Simulation summary

With r²SCAN, we obtain for Hf5Al3N (P63/mcm) a unit-cell volume (18 atoms) of 317.3 Å³.
Calculations on La2CdO2 (I4/mmm) with HSE yield a unit-cell volume of 230.1 Å³ and a number of formula units Z of 2.
Calculations on InWO (P-1) with r2SCAN+rVV10 yield a unit-cell volume (36 atoms) of 630.7 Å³ and a volume per atom of 17.52 Å³.
Calculations on NiCo3Mn4 (Fmm2) with HSE yield a unit-cell volume (Z = 4) of 318.3 Å³.